1. HfMnCoPt in Pmmm, +0.5% biaxial strain parallel to (001): r²SCAN theoretical band gap E$_g$ 0.0 eV
2. TiZr$_3$S$_4$Se$_4$ in P3m1, keeping the TiW$_3$S$_4$Se$_4$ lattice: rVV10 DOS within ~0.4 eV of E$_F$ 0.576 states/eV per atom
3. TbIr2P in P21/c, (10-1) surface: r²SCAN surface energy per unit area 1.5 J m⁻²
4. Ba$_3$Au$_3$Zn$_2$ in Cmcm: PBEsol average volume per atom 27 Å3/atom
5. Li$_3$LaY$_2$Se$_6$ in C2/m: r²SCAN (remark: without LO-TO splitting) highest phonon wavenumber at q = 0 (without LO–TO splitting) 261 cm-1
6. Rb$_2$EuGaSi$_4$O$_{12}$ in C2/c: r2SCAN shifted to the HSE06 gap lowest photon energy with direct absorption coefficient α$_{dir}$ ≥ 1 μm⁻¹ 3.65 eV, theoretical onset–gap separation (E$_{onset}$ − E$_{gap}$) 0.00 eV, lowest photon energy with direct absorption coefficient α$_{dir}$ ≥ 10 μm⁻¹ 9.30 eV, α$_{direct}$ at λ = 589 nm 0.00 per μm, theoretical maximum power conversion efficiency of a 0.5 μm thick solar cell from direct absorption 0.2 %
7. BiSc$_2$IrO$_8$ in Cmmm: r²SCAN square root of the a-axis mean-square displacement of Ir at 298 K 0.056 Å, square root of the b-axis mean-square displacement of Ir at 298 K 0.051 Å, rms vibrational amplitude of iridium in the c direction at 298 K 0.045 Å, square root of the a-axis mean-square displacement of O at 298 K 0.083 Å, square root of the b-axis mean-square displacement of O at 298 K 0.086 Å, rms vibrational amplitude of oxygen in the c direction at 298 K 0.069 Å
8. Sr$_2$SbBr in P4/mmm: SOGGA elastic stiffness constant C$_{44}$ 12.25 GPa, Poisson's ratio (Hill) 0.246, longitudinal acoustic velocity (polycrystalline average) 3.526 km s⁻¹, polycrystalline transverse sound velocity 2.047 km s⁻¹, elastic Debye temperature θ$_D$ 208.4 K